First-principles data

| compound | symmetry | functional | unit cell volume (14 atoms) [Å³] |
|---|---|---|---|
| GeSb2Se2Te2 | Imm2 | GGA-PBEsol | 401.1 |